Computed values

- Os2MoAl (space group Fm-3m): r2SCAN cell volume V 228.6 Å³, number of formula units Z 4
- GdIrO3 (space group Imma): r2SCAN cell volume V (40 atoms) 528.8 Å³, volume per atom 13.22 Å³
- In2B2Al3As7 (space group R3m): GFN1-xTB (tight binding) cell volume V (hexagonal axes) 852.9 Å³, number of formula units Z 3
- MoSi2-type AlAu2 (space group I4/mmm): r2SCAN cell volume V 98.33 Å³, number of formula units Z 2
- LaNbPO (space group P4/nmm): r2SCAN cell volume V (Z = 2) 151.6 Å³, volume per atom 18.95 Å³
- L12 TiRh3: PBE cell volume V 57.00 Å³, number of atoms in the cell 4, volume per atom 14.25 Å³
- PtPdFe2 (space group P4mm): PBE cell volume V 55.56 Å³, number of formula units Z 1, volume per atom 13.89 Å³
- TiFeSb (space group F-43m): MACE-MPA-0 (machine-learned potential) cell volume V (12 atoms) 209.1 Å³
- La2Pd5Au12 (space group R-3m): r2SCAN cell volume V (hexagonal axes, Z = 3) 1084 Å³, volume per atom 19.01 Å³
- La3Mg3IrAu2 (space group P-62m): r2SCAN cell volume V 221.0 Å³, number of atoms in the cell 9, volume per atom 24.56 Å³
- Sr2Ir3O8 (space group C2/m): r2SCAN+rVV10 cell volume V (26 atoms) 360.1 Å³, volume per atom 13.85 Å³
- PbSn2Mg2Te5 (space group I4mm): r2SCAN cell volume V (20 atoms) 616.1 Å³, volume per atom 30.80 Å³